First-principles data

According to r²SCAN, ordered Na₅.₅Li₂.₅Ba₇N₃ [F-43m] has an atomic volume of 39 Å³ per atom.
According to r²SCAN, Y2Ni4Zn5 [Fmmm] has a free-carrier plasma frequency of 3.32 eV, an rms Fermi velocity ⟨v_F²⟩^(1/2) of 3.62 ×10⁵ m/s, a resistivity–mean free path product (ρλ) of 17.9 ×10⁻¹⁶ Ω m², a lowest Drude plasma frequency of 2.64 eV, a maximum Drude plasma frequency of 4.10 eV and a resistivity scaling figure of merit ρλ for the best axis of 12.5 ×10⁻¹⁶ Ω m².
At the r2SCAN with HSE06 band edges level, antisite copper on the silver sublattice in AgCu₂PSe₄ [I-42m] (in the growth environment that most promotes this defect) shows a ΔEf(q = 0) with the Fermi energy at the VBM of 0.14 eV and a ΔEf(q = -2) with the Fermi energy at the VBM of 3.56 eV.
At the MACE-MPA-0 (machine-learned potential) level, Sr₃TiAl₂O₉ [P-3m1] shows an E_form of -3.0 eV atom⁻¹.
According to r2SCAN+U, SrCaNiWO₆ [Pc] has a mean Sr Bader volume of 15.1 Å3, a mean Ca Bader volume of 11.8 Å3, a mean Ni Bader volume of 8.7 Å3, a mean W Bader volume of 8.4 Å3 and a mean O Bader volume of 12.6 Å3.
At the LDA level, ordered K₂Si₀.₅Ge₀.₅P₂ [I222] shows an E_form of -0.5 eV atom⁻¹.
According to r²SCAN, LaRhIr [Imma] has an EPC constant λ of 0.31, a relative contribution of the three lowest phonon branches to λ of 20 %, a critical temperature for superconductivity of 0.00 K, a Tc (anisotropic) of 0.00 K, an electronic heat capacity coefficient renormalised by electron-phonon coupling of 3.5 mJ/(K² mol of formula units) and a N_↑(EF) + N_↓(EF) of 0.38 per eV per atom.
At the PBE+D3 level, greenockite (CdS) shows a bulk elastic modulus of 59 GPa. Measurements on it find a bulk modulus of 62 GPa (wurtzite, 298 K).
According to rVV10, Ca2CdIBr5 [Cm] (+2.4% uniaxial strain along [010]) has a frequency of the lowest Γ-point optical mode (negative values denote imaginary frequencies) of 30.34 1/cm.
According to r²SCAN, Nb2Fe5SiB2 [P4/mbm] has a mean Nb Bader volume of 11.9 Å3, a mean Fe Bader volume of 10.7 Å3, a mean Si Bader volume of 11.8 Å3 and a mean B Bader volume of 7.9 Å3.
According to r2SCAN+rVV10, tetragonal PbTiO₃(100) covered by hexagonal TaS₂(0001) (remark: this method failed a lab check: work of separation) has a work of separation W_sep of 0.512 J/m^2.
According to r2SCAN+rVV10, Sr₂BeSb₂ [Pnma] has a computed band gap of 0.1 eV.
According to r²SCAN, the (10-10) surface of Hf₂NiAl₃ [P6₃/mmc] has a γ_surf of 1.9 J/m^2.
According to r²SCAN, KAgP₂O₆ [P2₁/c] has an effective mass of electrons along the crystallographic b axis of 0.54 m0, an electron effective mass at 3° from [101] of 0.56 m0 and an electron effective mass at 10° from [10−1] of 0.59 m0.
At the r2SCAN+rVV10 level, Ba₄IrAuBr₂ [P2/m] shows a reflectance (λ = 450 nm) of 27 %, a reflectance (λ = 550 nm) of 22 %, a reflectance (λ = 633 nm) of 22 % and a reflectance (λ = 650 nm) of 21 %.
At the HSE06 level, a random substitutional alloy of In₀.₂₅Ga₀.₇₅Se [P6₃/mmc] shows a computed Eg (with SOC) of 1.64 eV and a computed band gap bowing parameter of 0.30 eV.